DFT results

Q: What does PBE give for Na2S3 (space group Cmc2_1, No. 36)?
A: The cell volume V (20 atoms) is 438.3 Å³.

Task: estimate the r²SCAN result for ZrMg14Ca (space group P-6m2, No. 187).
Answer: cell volume V (16 atoms) 377.4 Å³